Simulation summary

We ran r2SCAN with the RPA's correction on a neutral Vac_O center in β-Ga2O3 (C2/m, monoclinic) and found that its RPA-corrected E_f(V_O) is 4.47 eV.

When O12Sb5Y (R-3m, rhombohedral) is calculated with r2SCAN meta-GGA, the electron effective mass in the ab plane is 1.4 m_0 and the electron effective mass along the c axis is 1.8 m_0.

We ran r2SCAN meta-GGA on AgRuSc2 (P4/mmm, tetragonal) and found that its energy below which phonons contribute half of the electrical resistivity at 77 K is 10 meV.

When the (102) facet of AuCdCs6 (Amm2, orthorhombic) is calculated with r2SCAN+rVV10, the surface energy γ is 0.13 J m⁻².

We ran r2SCAN+rVV10 on non-crystalline Si–B–Sr–O (20.9 at.% Si, 9 at.% B, 7.5 at.% Sr and 62.7 at.% O) (remark: a learned potential made the glass) and found that its phonon heat capacity C_v(500 K) in the harmonic approximation is 0.838 J/g·K and its phonon heat capacity C_v(600 K) in the harmonic approximation is 0.891 J/g·K.

We ran HSE06+SOC on conduction-band electrons in Bi2SSr4 (Cmce, orthorhombic) and found that its peak thermoelectric power factor per relaxation time at 300 K for a thermopower magnitude of 100 μV/K or more is 1.1 ×10¹⁰ W/(m K² s) and its peak thermoelectric power factor per relaxation time at 600 K for a thermopower magnitude of 100 μV/K or more is 3.1 ×10¹⁰ W/(m K² s).

We ran r2SCAN meta-GGA on LuO6PuRa2 (Fm-3m, cubic) and found that its ΔH_f is -3.31 eV per atom.

We ran r2SCAN+rVV10 on MnSe (P4/nmm, tetragonal) and found that its magnetic moment per atom is 0.00 μ_B/atom.

We ran r2SCAN+D3(BJ) on the (100) facet of GeO4Ra2 (I4/mmm, tetragonal) (10.1 Å thick) and found that its surface ionization potential is 3.25 eV.

We ran BLYP on Ag4Ga3La2Zn (P-4m2, tetragonal) and found that its density of states N(E) averaged over approximately E_F ± 0.4 eV is 0.667 states/eV per atom.

We ran r2SCAN meta-GGA on Ag2B2SSe3 (C2, monoclinic) and found that its Ag-projected ⟨ω_ph⟩ is 76 cm^-1, its B-projected ⟨ω_ph⟩ is 516 cm^-1, its Se-projected ⟨ω_ph⟩ is 171 cm^-1 and its S-projected ⟨ω_ph⟩ is 296 cm^-1.

When As2BaGa2 (P21/c, monoclinic) is calculated with r2SCAN+rVV10 shifted to the HSE06 gap, the long-wavelength refractive index is 3.40, the ε_inf is 11.6, the refractive index at 589 nm is 4.54, the Δn(λ → ∞) is 0.225, the refractive-index anisotropy at 589 nm is 0.710 and the direct absorption onset at α = 1 μm⁻¹ is 1.96 eV.